Simulation summary

CaSe2 (space group I4/mcm) by r²SCAN + SOC -> r2SCAN gap with the coupling 0.75 eV
CdSeO3 (space group P21/c) by r²SCAN + SOC -> r2SCAN gap with the coupling 4.17 eV